First-principles data

## Ti2Pd3 intermetallic in Cmcm, no. 63
r2SCAN results
resistivity rise at 300 K: 0.35 % per K
resistivity at 77 K: 9.0 μΩ cm
resistivity of 8nm wire along best of three axes at 300 K: 64 μΩ cm
current weighted mean free path at 300 K: 4.3 nm
Drude lifetime at 300 K: 11 fs
electronic thermal conductivity by Wiedemann Franz at 300 K: 15 W/(m K)

## Mg4IrCu intermetallic in I422, no. 97
r2SCAN results
resistivity rise at 300 K: 0.36 % per K
resistivity at 77 K: 3.2 μΩ cm
resistivity of 8nm wire along best of three axes at 300 K: 54 μΩ cm
current weighted mean free path at 300 K: 21 nm
Drude lifetime at 300 K: 37 fs
electronic thermal conductivity by Wiedemann Franz at 300 K: 38 W/(m K)

## SrY2Se3 in P-3m1
r2SCAN results
resistivity rise at 300 K: 0.35 % per K
resistivity at 77 K: 14 μΩ cm
resistivity of 8nm wire along best of three axes at 300 K: 78 μΩ cm
current weighted mean free path at 300 K: 4.4 nm
Drude lifetime at 300 K: 7.1 fs
electronic thermal conductivity by Wiedemann Franz at 300 K: 9.9 W/(m K)

## LaCuGe2 in Cmcm
r2SCAN results
resistivity rise at 300 K: 0.35 % per K
resistivity at 77 K: 6.9 μΩ cm
resistivity of 8nm wire along best of three axes at 300 K: 56 μΩ cm
current weighted mean free path at 300 K: 7.5 nm
Drude lifetime at 300 K: 10 fs
electronic thermal conductivity by Wiedemann Franz at 300 K: 20 W/(m K)

## LaOs2Si2 (lanthanum osmium silicide) in I4/mmm, no. 139
r2SCAN results
resistivity rise at 300 K: 0.37 % per K
resistivity at 77 K: 3.0 μΩ cm
resistivity of 8nm wire along best of three axes at 300 K: 22 μΩ cm
current weighted mean free path at 300 K: 9.0 nm
Drude lifetime at 300 K: 15 fs
electronic thermal conductivity by Wiedemann Franz at 300 K: 39 W/(m K)

## ThNi2H2 (thorium nickel hydride) in P6/mmm, no. 191
r2SCAN results
resistivity rise at 300 K: 0.42 % per K
resistivity at 77 K: 3.0 μΩ cm
resistivity of 8nm wire along best of three axes at 300 K: 18 μΩ cm
current weighted mean free path at 300 K: 6.2 nm
Drude lifetime at 300 K: 9.8 fs
electronic thermal conductivity by Wiedemann Franz at 300 K: 41 W/(m K)

## NdIrSi3 in I4mm
r2SCAN results
resistivity rise at 300 K: 0.39 % per K
resistivity at 77 K: 3.5 μΩ cm
resistivity of 8nm wire along best of three axes at 300 K: 49 μΩ cm
current weighted mean free path at 300 K: 7.8 nm
Drude lifetime at 300 K: 11 fs
electronic thermal conductivity by Wiedemann Franz at 300 K: 26 W/(m K)

## SrPtIn2 intermetallic in Cmcm, no. 63
r2SCAN results
resistivity rise at 300 K: 0.34 % per K
resistivity at 77 K: 4.5 μΩ cm
resistivity of 8nm wire along best of three axes at 300 K: 31 μΩ cm
current weighted mean free path at 300 K: 9.5 nm
Drude lifetime at 300 K: 12 fs
electronic thermal conductivity by Wiedemann Franz at 300 K: 34 W/(m K)

## YPd2Si (yttrium palladium silicide) in Pnma, no. 62
r2SCAN results
resistivity rise at 300 K: 0.36 % per K
resistivity at 77 K: 11 μΩ cm
resistivity of 8nm wire along best of three axes at 300 K: 67 μΩ cm
current weighted mean free path at 300 K: 5.3 nm
Drude lifetime at 300 K: 13 fs
electronic thermal conductivity by Wiedemann Franz at 300 K: 11 W/(m K)

## WPt in Pmma
PBEsol + SOC results
resistivity rise at 300 K: 0.36 % per K
resistivity at 77 K: 3.2 μΩ cm
resistivity of 8nm wire along best of three axes at 300 K: 17 μΩ cm
current weighted mean free path at 300 K: 5.6 nm
Drude lifetime at 300 K: 10 fs
electronic thermal conductivity by Wiedemann Franz at 300 K: 35 W/(m K)

## MgTaRuRh intermetallic in F-43m, no. 216
PBEsol + SOC results
resistivity rise at 300 K: 0.37 % per K
resistivity at 77 K: 2.1 μΩ cm
resistivity of 8nm wire along best of three axes at 300 K: 84 μΩ cm
current weighted mean free path at 300 K: 47 nm
Drude lifetime at 300 K: 100 fs
electronic thermal conductivity by Wiedemann Franz at 300 K: 47 W/(m K)

## CaNiIn4 intermetallic in Cmcm, no. 63
r2SCAN results
resistivity rise at 300 K: 0.35 % per K
resistivity at 77 K: 2.8 μΩ cm
resistivity of 8nm wire along best of three axes at 300 K: 23 μΩ cm
current weighted mean free path at 300 K: 12 nm
Drude lifetime at 300 K: 14 fs
electronic thermal conductivity by Wiedemann Franz at 300 K: 53 W/(m K)

## NdAg2Si2 (neodymium silver silicide) in I4/mmm, no. 139
r2SCAN results
resistivity rise at 300 K: 0.37 % per K
resistivity at 77 K: 1.9 μΩ cm
resistivity of 8nm wire along best of three axes at 300 K: 38 μΩ cm
current weighted mean free path at 300 K: 17 nm
Drude lifetime at 300 K: 19 fs
electronic thermal conductivity by Wiedemann Franz at 300 K: 57 W/(m K)

## LaRuSi3 (lanthanum ruthenium silicide) in I4mm, no. 107
r2SCAN results
resistivity rise at 300 K: 0.38 % per K
resistivity at 77 K: 3.4 μΩ cm
resistivity of 8nm wire along best of three axes at 300 K: 34 μΩ cm
current weighted mean free path at 300 K: 6.9 nm
Drude lifetime at 300 K: 9.9 fs
electronic thermal conductivity by Wiedemann Franz at 300 K: 27 W/(m K)

## Pd16S7 (palladium sulfide) in I-43m, no. 217
r2SCAN results
resistivity rise at 300 K: 0.36 % per K
resistivity at 77 K: 36 μΩ cm
resistivity of 8nm wire along best of three axes at 300 K: 240 μΩ cm
current weighted mean free path at 300 K: 2.0 nm
Drude lifetime at 300 K: 7.0 fs
electronic thermal conductivity by Wiedemann Franz at 300 K: 3.8 W/(m K)

## YRu2Ge2 (yttrium ruthenium germanide) in I4/mmm, no. 139
r2SCAN results
resistivity rise at 300 K: 0.36 % per K
resistivity at 77 K: 3.4 μΩ cm
resistivity of 8nm wire along best of three axes at 300 K: 25 μΩ cm
current weighted mean free path at 300 K: 7.9 nm
Drude lifetime at 300 K: 13 fs
electronic thermal conductivity by Wiedemann Franz at 300 K: 36 W/(m K)

## Ba3Al2Sn2 intermetallic in Immm, no. 71
PBEsol + SOC results
resistivity rise at 300 K: 0.35 % per K
resistivity at 77 K: 18 μΩ cm
current weighted mean free path at 300 K: 5.3 nm
Drude lifetime at 300 K: 13 fs
electronic thermal conductivity by Wiedemann Franz at 300 K: 8.2 W/(m K)
plasma energy: 2.1 eV

## δ-U2Ti
PBEsol + SOC results
resistivity rise at 300 K: 0.35 % per K
resistivity at 77 K: 13 μΩ cm
resistivity of 8nm wire along best of three axes at 300 K: 68 μΩ cm
current weighted mean free path at 300 K: 2.0 nm
Drude lifetime at 300 K: 6.7 fs
electronic thermal conductivity by Wiedemann Franz at 300 K: 11 W/(m K)

## ZrTaC2 in R-3m
r2SCAN results
resistivity rise at 300 K: 0.45 % per K
resistivity at 77 K: 1.9 μΩ cm
resistivity of 8nm wire along best of three axes at 300 K: 31 μΩ cm
current weighted mean free path at 300 K: 6.2 nm
Drude lifetime at 300 K: 7.2 fs
electronic thermal conductivity by Wiedemann Franz at 300 K: 42 W/(m K)

## SmAg2Si2 in I4/mmm
r2SCAN results
resistivity rise at 300 K: 0.37 % per K
resistivity at 77 K: 1.8 μΩ cm
resistivity of 8nm wire along best of three axes at 300 K: 37 μΩ cm
current weighted mean free path at 300 K: 19 nm
Drude lifetime at 300 K: 21 fs
electronic thermal conductivity by Wiedemann Franz at 300 K: 61 W/(m K)

## ThRh2 intermetallic in P63/mmc, no. 194
PBEsol + SOC results
resistivity rise at 300 K: 0.35 % per K
resistivity at 77 K: 13 μΩ cm
resistivity of 8nm wire along best of three axes at 300 K: 110 μΩ cm
current weighted mean free path at 300 K: 9.8 nm
Drude lifetime at 300 K: 20 fs
electronic thermal conductivity by Wiedemann Franz at 300 K: 11 W/(m K)